Within r2SCAN meta-GGA, orthorhombic CuPd2Ge in Cmcm is found to have a C11 of 216 GPa, a C12 of 138 GPa, a C13 of 144 GPa, a C22 of 165 GPa, a C23 of 156 GPa and a C33 of 221 GPa.

monoclinic Ga2ZnCu6 in C2/m was studied in r2SCAN meta-GGA, where its C11 equals 207 GPa, its C12 equals 130 GPa, its C13 equals 90.5 GPa, its C22 equals 182 GPa, its C23 equals 113 GPa and its C33 equals 219 GPa.

rhombohedral Ni5VP6O24 in R3 was studied in r2SCAN+U, where its C11 equals 183 GPa, its C12 equals 72.4 GPa, its C13 equals 72.5 GPa, its C33 equals 192 GPa, its C44 equals 43.0 GPa and its C14 equals 0.5 GPa.

Within r2SCAN meta-GGA, tetragonal Ru5Ta3B2 in P4/mbm is found to have a C11 of 510 GPa, a C12 of 210 GPa, a C13 of 179 GPa, a C33 of 594 GPa, a C44 of 176 GPa and a C66 of 169 GPa.

Within r2SCAN meta-GGA, monoclinic ZnGd2O4 in C2/m is found to have a C11 of 232 GPa, a C12 of 105 GPa, a C13 of 91.9 GPa, a C22 of 176 GPa, a C23 of 82.5 GPa and a C33 of 219 GPa.

Within r2SCAN+rVV10 and r2SCAN, rhombohedral ScAgTe2 in R3m is found to have a C11 of 74.9 GPa, a C12 of 33.4 GPa, a C13 of 44.2 GPa, a C33 of 105 GPa, a C44 of 9.3 GPa and a C14 of -3.6 GPa.

monoclinic ordered AgGaTe0.5S1.5 in C2 was studied in r2SCAN meta-GGA, where its C11 equals 79.7 GPa, its C12 equals 48.7 GPa, its C13 equals 46.0 GPa, its C22 equals 73.4 GPa, its C23 equals 51.6 GPa and its C33 equals 92.7 GPa.

Within r2SCAN meta-GGA, monoclinic Co2Zr8C in C2/m is found to have a C46 of -8.9 GPa.